DFT results

Task: estimate the r2SCAN result for Nb6CrGa3N2 (R32, no. 155).
Answer: lead of parallel spins over the best other order -29 meV per magnetic atom